Computed values

Compound & Symmetry & System & experimental value & Method & Calculated Eg [eV] \\
\hline
GeSiC2 & P-4m2 & at 2.5 GPa & - & r2SCAN0 & 3.24 \\
Hg3Te2Cl2 & #199 & - & band gap 3.0 eV & GW (G0W0 from r2SCAN) & 3.13 \\
AcF2I & #164 & -1.6% uniaxial strain parallel to [1-100] & - & TM & 4.36 \\
elpasolite Cs2NaBiBr6 & - & - & - & HSE06 & 3.87 \\
In3Se2 & #166 & - & - & r²SCAN & 0.00 \\
Ti5Co6Cu & Immm & +3% uniaxial strain along [001] & - & HSE06 & 0.00 \\
CaLaPb6 & #225 & - & - & rSCAN & 0.00 \\
Os6BSi2 & #189 & - & - & HSEsol & 0.00 \\
Cs3LaSb2O6 & P-3m1 & - & - & r2SCAN+rVV10 & 3.33 \\
TbPdAl5 & #123 & - & - & HSE06 & 0.00 \\
SrAg2S2 & #141 & - & - & HSE06 & 3.03 \\
CrTaO5 & Pnma & - & - & r2SCAN+U & 0.00 \\
CaCoGe & P4/nmm & at 9 GPa & - & HSE06 & 0.00 \\
Sb16Se21S3 & P-1 & - & - & HSE06 & 1.47 \\
Sr3V2S8 & #166 & - & - & HSE06 & 1.84 \\
Sc3SiTe2 & #12 & - & - & HSE06 & 0.00 \\
Ca2La4Ti5O18 & #166 & - & - & HSE06 & 3.87 \\
C7H7NS4W & #2 & - & - & r2SCAN+rVV10 & 1.57 \\
YScMg3 & #2 & - & - & r²SCAN & 0.00 \\
HfZr2C3 & #12 & - & - & HSE06 & 0.00 \\
InSiS3 & #162 & isolated sheet, 2 ML & - & HSE12s & 2.72 \\
ZrNi4Sb2 & P42/mnm & - & - & LDA & 0.00 \\
C10H8Cl4N2Zn & P-1 & - & - & HSE06 & 4.49 \\
Mn2BrCl4 & #43 & - & - & r2SCAN+U+rVV10 & 0.00 \\